Zn5Ga4Al [Pmmn] by DFT (r2SCAN) -> CIELAB lightness 94, CIELAB a* (+ red, − green) 0.00, color parameter b* 0.00, C* 0.00